Computed values

| crystal | space group | method | remark | result |
|---|---|---|---|---|
| 2H-WSe₂ | - | optB88-vdW | - | cell volume (6 atoms) 128.7 Å³ |
| TiSnNbS₆ | P-31c | rev-vdW-DF2 | - | cell volume 375.5 Å³; number of atoms in the cell 18 |
| Ba2TiSnO6 | P4/mmm | DFT (PBEsol) | - | cell volume (10 atoms) 132.6 Å³ |
| MgSn2CdTe4 | P2/m | hybrid DFT (HSE06) | - | cell volume 238.0 Å³; number of atoms in the cell 8 |
| Zr₂TaSb | P4/mmm | PET-OMat-S (machine-learned potential) | - | cell volume 84.67 Å³; number of atoms in the cell 4 |
| Cs2KBiCl6 | Fm-3m | DFT (PBEsol) | - | cell volume (Z = 4) 1419 Å³ |
| Ga₃NSb₂ | I-4m2 | revPBE | - | cell volume (Z = 2) 286.6 Å³ |
| MnAg₂ | C2/m | PET-OMat-S (machine-learned potential) | - | cell volume 204.4 Å³; number of atoms in the cell 12 |
| Cr2Co3Ir3 | Fmmm | DFT (r2SCAN) | doubtful | cell volume 408.8 Å³; number of formula units Z 4; volume per atom 12.77 Å³ |
| TaNbC | P3m1 | DFT (PBEsol) | - | cell volume 41.15 Å³; number of formula units Z 1 |
| NbRu₂Pt | C2/m | HSE03 | - | cell volume (8 atoms) 116.5 Å³; volume per atom 14.56 Å³ |
| KInO2 | Pna21 | DFT (r2SCAN) | - | cell volume 283.2 Å³; number of formula units Z 4 |